DFT results

| formula | theory | remark | inverse interface capacitance with frozen ions [m²/F] | added equivalent oxide thickness with frozen ions [Å] |
|---|---|---|---|---|
| orthorhombic YAlO₃(001)/rutile RuO₂(100) | r2SCAN+rVV10 | an idealized interface; this method failed its lab check | 1.1 | 0.4 |